Simulation summary

Compound; Space group; Case; Theory; Average frequency-normalised phonon broadening at 300 K from r2SCAN+U Boltzmann transport calculations [%]; κC/(κP + κC) at T = 300 K (r2SCAN+U phonon BTE) [%]
NiAsO3; P-31m, No. 162; temperature: 300; Boltzmann equation in r2SCAN+U; 1.36; 1.26